Computed values

HSE run on Al₄As₂S₃ (#44) finished: calculated bandgap = 2.47 eV